At the SevenNet-0 (machine-learned potential) level, WN2 [P6_3/mmc] shows a cell volume of 58.34 Å³ and a number of atoms in the cell of 6. According to SCAN+rVV10, CO2 [Pa-3] has a unit cell volume (12 atoms) of 154.7 Å³. At the DFT-PBEsol level, PbTi5 [Cmmm] shows a unit cell volume of 212.0 Å³, a number of atoms in the cell of 12 and a volume per atom of 17.66 Å³. At the PET-MAD-S 1.6 (machine-learned potential) level, ZnCd2BeS4 [R3m] shows a volume of the unit cell (hexagonal axes, Z = 3) of 504.1 Å³. According to DFT (r2SCAN), BiK3As6Se12 [P-3] has a cell volume V (Z = 1) of 660.6 Å³. At the SevenNet-0 (machine-learned potential) level, PtNiFe2 [P4/mmm] shows a unit cell volume of 50.70 Å³ and a number of atoms in the cell of 4. According to r2SCAN+D4, C5H4Se3 [Cmc2_1] has a unit cell volume of 721.0 Å³ and a number of atoms in the cell of 48. At the AM05 level, InTi3N [Pm-3m] shows a cell volume V (Z = 1) of 71.34 Å³ and a volume per atom of 14.27 Å³.